First-principles data

r2SCAN run on AgCuF3 (C2/c) finished: E_hull = 0.0 meV per atom, cohesion energy = 3.46 eV atom⁻¹, density = 6.08 g/cm^3